Calculated properties

At the r2SCAN meta-GGA level, goosecreekite (CaAl2Si6O16·5H2O) shows a stiffness matrix element C44 of 35.5 GPa, a stiffness matrix element C55 of 26.7 GPa, a stiffness matrix element C66 of 31.1 GPa, a stiffness matrix element C15 of -3.7 GPa, a stiffness matrix element C25 of -14.9 GPa and a stiffness matrix element C35 of -5.3 GPa.

According to r2SCAN+U, Mg1 Ni2 O4 [Cm, #8] has a stiffness matrix element C44 of 52.8 GPa, a stiffness matrix element C55 of 60.3 GPa, a stiffness matrix element C66 of 77.0 GPa, a stiffness matrix element C15 of -25.3 GPa, a stiffness matrix element C25 of 30.6 GPa and a stiffness matrix element C35 of 4.4 GPa.

According to r2SCAN+rVV10, As2 C4 F18 N2 Zn1 [P2_1/c, #14] has a stiffness matrix element C44 of 13.2 GPa, a stiffness matrix element C55 of 8.1 GPa, a stiffness matrix element C66 of 9.6 GPa, a stiffness matrix element C15 of 8.0 GPa, a stiffness matrix element C25 of 0.7 GPa and a stiffness matrix element C35 of -2.9 GPa.

At the r2SCAN+rVV10 level, InSb2Se [C2/m] shows a stiffness matrix element C46 of -0.4 GPa.